Computed values

Compound & Space group & System & Theory & Average lattice thermal conductivity at 300 K (BTE, r2SCAN) with the atomic mass of one element changed [W/(m·K)] & Maximum directional κ$_L$ at 300 K from the r2SCAN phonon Boltzmann transport equation with one element's mass modified [W/(m·K)] & Lattice thermal conductivity along the least conductive direction at 300 K (BTE, r2SCAN, one element's atomic mass modified) [W/(m·K)] & r2SCAN-BTE phonon thermal conductivity anisotropy factor (highest/lowest direction) at 300 K after changing the atomic mass of one element & Mean phonon thermal conductivity of the isotopically pure crystal at 300 K from the Boltzmann transport equation in r2SCAN, with the mass of one element altered [W/(m·K)] & Average frequency-normalised phonon broadening at 300 K from Boltzmann transport in r2SCAN with a modified mass for one element [%] \\
\hline
orthorhombic ZnSiN2 & Pna21 & temperature: 300, grain: 20, mass of: Zn, mass: 12.0 & Boltzmann equation in r²SCAN+rVV10, with Zn's mass set to 12 & 131.33 & 142.59 & 124.85 & 1.14 & 138.14 & 0.22 \\